When LiFeSi4O10 (P2/c, no. 13) is calculated with r2SCAN+U, the volume of the conventional unit cell (Z = 2) is 445.4 Å³.
When intermetallic Mg2In3 (R-3m, no. 166) is calculated with HSE06, the unit cell volume (hexagonal axes) is 362.0 Å³ and the number of atoms in the cell is 15.
When Ti5Si2O (P21/m, no. 11) is calculated with r²SCAN, the unit cell volume (16 atoms) is 223.0 Å³.
When intermetallic NbPd (P4/mmm, no. 123) is calculated with PBEsol, the unit cell volume (2 atoms) is 31.50 Å³.
We ran PBEsol on SrCa3Cl4Br4 (Cm, no. 8) and found that its cell volume is 683.9 Å³, its number of formula units Z is 2 and its volume per atom is 28.50 Å³.
When Hf2Zr2CN3 (P-3m1, no. 164) is calculated with optB86b-vdW, the unit cell volume is 96.00 Å³ and the number of formula units Z is 1.
We ran PBEsol on one-dimensional long-period superstructure PdCu3 (P4/mmm) and found that its unit-cell volume (Z = 7) is 342.4 Å³.
When intermetallic SrRhZnAl2 (I4mm, no. 107) is calculated with r2SCAN-L, the cell volume V (10 atoms) is 200.3 Å³ and the volume per atom is 20.03 Å³.